Computed values

[r2SCAN+D4] Li4O5S (F-43m, no. 216): total magnetic moment = 0.00 μB per formula unit